Measurements on Cu9Fe9S16 (P-42m) find a density of 4.36 g/cm³ (mooihoekite, measured specific gravity). When mooihoekite (Cu₉Fe₉S₁₆) is calculated with r2SCAN, the density is 4.44 g/cm³.